DFT results

r2SCAN+rVV10 gives K2BaZn2S4 (C2/m, No. 12) a minimum zinc–sulfur bond distance d_min of 2.27 Å, a minimum barium–sulfur bond distance d_min of 3.09 Å and a minimum potassium–sulfur bond distance d_min of 3.24 Å.
r²SCAN gives TlY(CO3)2 (C2/c) an average Bader volume of Tl of 27.8 Å³, an average Bader volume of Y of 12.2 Å³, an average Bader volume of C of 3.0 Å³ and an average Bader volume of O of 14.8 Å³.
r2SCAN + SOC predicts that electrons in alpha-Ga4GeO8 (C2/m, No. 12) has a peak relaxation-time-normalized power factor at room temperature of 2.2 ×10¹⁰ W/(m K² s), a peak relaxation-time-normalized power factor at 600 K of 6.1 ×10¹⁰ W/(m K² s) and a peak relaxation-time-normalized power factor at 900 K of 11 ×10¹⁰ W/(m K² s).
r2SCAN with HSE06 band edges gives YAu on α-Ga2O3(0001) (remark: this method failed its lab check) a Schottky barrier height for electrons of -0.52 eV and a Schottky barrier height for holes of 5.14 eV.
r2SCAN with HSE06 band edges gives interstitial N in Hf2N2S (Immm) an unpaired-spin count for q = +3 of 0.00, an unpaired-spin count for q = +1 of 0.00, an unpaired-spin count for q = 0 of 1, an unpaired-spin count for q = -1 of 0.00 and an unpaired-spin count for q = -3 of 0.00.
r²SCAN gives Zr2RuPd (P4/mmm) an absorption cross section per particle volume (C_abs/V) for a small sphere immersed in water, 400 to 700 nm of 16 μm²/μm³ and an absorption cross section per particle volume (C_abs/V) for a small sphere immersed in water, 700 to 1350 nm of 6.0 μm²/μm³.
r²SCAN predicts that beta-NaCaAlF6 has a G of 26 GPa and an E-modulus of 69 GPa.
EAM (force field) predicts that Ta4Pd (I4/mmm, No. 139) has an elastic stiffness coefficient c44 of 82.92 GPa, a Poisson's ratio from the Hill-averaged bulk and shear moduli of 0.356, a polycrystalline longitudinal elastic wave velocity vl of 4.173 km/s, a polycrystalline transverse sound velocity of 1.974 km/s and a Debye temperature derived from elastic moduli of 252.9 K.
r²SCAN predicts that BaGa2 (Imma) has a reflectivity (450 nm) of 61 %, a reflectivity (550 nm) of 59 %, a reflectivity (633 nm) of 58 % and a reflectivity (650 nm) of 57 %.
r²SCAN gives TiSnPt2S8 (C2/m) (-0.8% uniaxial strain along [001]) a theoretical Eg (direct) of 0.968 eV.
SCAN gives ZrCuSn (P-6m2, No. 187) an E_form of -0.46 eV atom⁻¹.
r²SCAN gives a neutral Pd vacancy (V_Pd) in vysotskite (PdS) (2c position, (x, y, z) = (0, 0.5, 0), palladium-rich environment) a defect formation energy (no ionic relaxation) of 2.70 eV and a net magnetic moment change Δμ of 0.0 μ_B.